* Hf5CuSn3 [P63/mcm]: DFT-r2SCAN net magnetic moment μ 0.00 Bohr magnetons per atom
* Ag2AlO4Sc [P2/m], m/n superlattice, m = 3, n = 3: DFT-PBEsol hole effective mass (harmonic mean over directions) 1.408 m₀